Calculated properties

Ba3SrO4 [Cmmm], Sr vacancy, in the growth that favours it most by r2SCAN with HSE06 band edges (remark: further charges may be stable) => formation energy (charge -1, Fermi level at VBM) 2.86 eV, formation energy (charge -2, Fermi level at VBM) 3.79 eV
wurtzite-stannite Cu2HgGeS4 [Pmn21], Ho on Hg's site, in the growth that favours it most by r2SCAN with HSE06 band edges => formation energy (charge +1, Fermi level at VBM) 0.51 eV, formation energy (charge 0, Fermi level at VBM) 1.69 eV, formation energy (charge -1, Fermi level at VBM) 3.50 eV
AlIrMgTi [#216], V_Al, defect formation energy minimized over growth conditions by r2SCAN with HSE06 band edges => formation energy (charge 0, Fermi level at VBM) 2.71 eV, formation energy (charge -1, Fermi level at VBM) 2.72 eV, formation energy (charge -2, Fermi level at VBM) 2.76 eV, formation energy (charge -3, Fermi level at VBM) 2.86 eV
O3ScY [#62], Zr_Sc, defect formation energy minimized over growth conditions by r2SCAN with HSE06 band edges (remark: further charges may be stable) => formation energy (charge +1, Fermi level at VBM) -4.16 eV, formation energy (charge 0, Fermi level at VBM) 1.25 eV, formation energy (charge -1, Fermi level at VBM) 6.80 eV, formation energy (charge -2, Fermi level at VBM) 12.08 eV, formation energy (charge -3, Fermi level at VBM) 18.19 eV
CuHf2LaN4 [#63], Zr_La, Δμ from equilibrium with the host's decomposition products by r2SCAN with HSE06 band edges (remark: further charges may be stable) => formation energy (charge +1, Fermi level at VBM) 1.07 eV, formation energy (charge 0, Fermi level at VBM) 2.08 eV
15R-CSi [#160], Al_Si, 3a site (0, 0, 0.53), most favorable growth conditions for the defect by r2SCAN with HSE06 band edges (remark: further charges may be stable) => formation energy (charge -1, Fermi level at VBM) 2.16 eV
Y4Si2O7S3 [I41/amd], Y vacancy, site 16h at 0 0.01 0.34, in the growth that favours it most by r2SCAN with HSE06 band edges (remark: further charges may be stable) => formation energy (charge +1, Fermi level at VBM) 2.09 eV, formation energy (charge -1, Fermi level at VBM) 3.80 eV, formation energy (charge -2, Fermi level at VBM) 4.29 eV, formation energy (charge -3, Fermi level at VBM) 5.43 eV
Ag2MgGeO4 [I-4], Co on Mg's site, in equilibrium with the phases into which the crystal would decompose by r2SCAN with HSE06 band edges (remark: further charges may be stable) => formation energy (charge +1, Fermi level at VBM) -0.24 eV, formation energy (charge 0, Fermi level at VBM) 1.16 eV
Ca3O6W [#148], Cl_O, Wyckoff site 18f, x = 0.03, y = 0.19, z = 0.4, optimal growth conditions for forming this defect by r2SCAN with HSE06 band edges (remark: further charges may be stable) => formation energy (charge +1, Fermi level at VBM) -2.06 eV, formation energy (charge 0, Fermi level at VBM) 1.60 eV
BiI3 [#162], V_I, Δμ from equilibrium with the host's decomposition products by r2SCAN+rVV10 with HSE06 band edges (remark: further charges may be stable) => formation energy (charge +1, Fermi level at VBM) -0.44 eV, formation energy (charge 0, Fermi level at VBM) 1.21 eV, formation energy (charge -1, Fermi level at VBM) 2.82 eV
BaGeO6Te [#188], Te_i, defect formation energy minimized over growth conditions by r2SCAN with HSE06 band edges => formation energy (charge +4, Fermi level at VBM) -4.23 eV, formation energy (charge +3, Fermi level at VBM) -3.29 eV, formation energy (charge +2, Fermi level at VBM) -1.97 eV, formation energy (charge 0, Fermi level at VBM) 4.09 eV
Au2O3 [Fdd2], interstitial Au, in equilibrium with the phases into which the crystal would decompose by r2SCAN with HSE06 band edges => formation energy (charge +2, Fermi level at VBM) 1.06 eV, formation energy (charge +1, Fermi level at VBM) 1.72 eV, formation energy (charge 0, Fermi level at VBM) 3.59 eV
C3H3InO6 [P63], H vacancy, site 6c at 0.2 0.7 0.79, in equilibrium with the phases into which the crystal would decompose by r2SCAN+rVV10 with HSE06 band edges => formation energy (charge +1, Fermi level at VBM) -2.37 eV, formation energy (charge -1, Fermi level at VBM) 5.33 eV
2H-MoS2 [P63/mmc], interstitial C, in the growth that favours it most by r2SCAN+rVV10 with HSE06 band edges => formation energy (charge +2, Fermi level at VBM) 4.40 eV, formation energy (charge +1, Fermi level at VBM) 4.01 eV, formation energy (charge 0, Fermi level at VBM) 3.70 eV, formation energy (charge -1, Fermi level at VBM) 4.38 eV, formation energy (charge -2, Fermi level at VBM) 5.48 eV
HfO2 [#29], Ru_i, defect formation energy minimized over growth conditions by r2SCAN with HSE06 band edges (remark: further charges may be stable) => formation energy (charge +4, Fermi level at VBM) -3.65 eV, formation energy (charge +3, Fermi level at VBM) -2.69 eV, formation energy (charge +1, Fermi level at VBM) 2.64 eV, formation energy (charge 0, Fermi level at VBM) 6.18 eV, formation energy (charge -1, Fermi level at VBM) 10.95 eV, formation energy (charge -2, Fermi level at VBM) 15.55 eV
paracostibite CoSSb, H_i, defect formation energy minimized over growth conditions by r2SCAN with HSE06 band edges => formation energy (charge +1, Fermi level at VBM) 1.02 eV, formation energy (charge 0, Fermi level at VBM) 2.01 eV, formation energy (charge -1, Fermi level at VBM) 3.05 eV
Al2As3In [#9], V_As, 4a site (0.14, 0.09, 0.39), most favorable growth conditions for the defect by r2SCAN+rVV10 with HSE06 band edges => formation energy (charge -3, Fermi level at VBM) 7.57 eV
ScSiTe3 [#162], Se_Te, defect formation energy minimized over growth conditions by r2SCAN+rVV10 with HSE06 band edges => formation energy (charge 0, Fermi level at VBM) 0.15 eV
Al4P6S18 [#5], V_S, Wyckoff position 4c at (0.08, 0.02, 0.76), growth conditions giving the defect its lowest formation energy by r2SCAN+rVV10 with HSE06 band edges (remark: further charges may be stable) => formation energy (charge +2, Fermi level at VBM) 0.09 eV, formation energy (charge +1, Fermi level at VBM) 0.08 eV, formation energy (charge 0, Fermi level at VBM) 0.56 eV